Computed values

Task: estimate the r²SCAN result for monoclinic CaH2P4O12 (#14).
Answer: phonon cut-off frequency ν_max 2892 cm⁻¹, highest Γ-point LO phonon wavenumber 2892 cm⁻¹, centroid of the phonon DOS 639 cm⁻¹, ΘD from the first moment of the phonon DOS 1225 K, width of the largest phonon bandgap 1418 cm⁻¹ and vibrational energy at 0 K 118.8 meV/atom

Q: What does r²SCAN give for orthorhombic CrNa2O4 (#63)?
A: The B/G is 2.03, the P-wave velocity VP is 5.12 km s⁻¹, the shear wave velocity is 2.79 km s⁻¹, the average speed of sound is 3.11 km s⁻¹, the θ_Debye is 389 K and the minimum phonon thermal conductivity is 1.0 W/m-K.

Task: estimate the r²SCAN result for cubic PbPu3 (#221).
Answer: plasma frequency 2.31 eV, vF,rms 1.39 ×10⁵ m/s, ρλ 22.5 ×10⁻¹⁶ Ω m² and current spin polarisation P -18 %

Task: estimate the r²SCAN result for hexagonal Ga2Ru3La (#191).
Answer: imaginary dielectric function ε2 (interband only) at 3 eV 12 and imaginary dielectric function ε2 (interband only) at 5 eV 8.5

Task: estimate the r2SCAN and HSE06 result for triclinic Y13Gd3O24 (#1).
Answer: static k value 12.8

Q: What does r2SCAN+rVV10 give for zincblende BePo?
A: The volume is 25.0 Å³/atom.

Task: estimate the r2SCAN + spin-orbit coupling result for cubic Fr2PoBr6 (#225).
Answer: r2SCAN+SOC band gap 2.02 eV

Task: estimate the r²SCAN result for VHf2Se4S2 (C2/m) (remark: doubtful: it includes the strain energy of another functional's geometry).
Answer: alloy formation enthalpy from the P-31m parent compounds VHf2Se6 and VHf2S6 0.482 meV/atom